Computed values

compound & symmetry & functional & remark & result \\
\hline
iron tantalum oxide FeTaO$_{4}$ & Cmmm & r²SCAN & not the ground state & unit-cell volume (Z = 2) 133.9 Å³; volume per atom 11.16 Å³ \\
Ba$_{4}$Mg$_{2}$PtAuSn$_{4}$ & Imm2 & PBEsol & - & unit-cell volume 761.7 Å³; number of formula units Z 2 \\
barium aluminum sulfide BaAl$_{2}$S$_{4}$ & Ama2 & r²SCAN & - & cell volume 717.9 Å³; number of formula units Z 4 \\
InAlO3 & R3m & r²SCAN & - & unit cell volume (hexagonal axes) 163.0 Å³; number of atoms in the cell 15 \\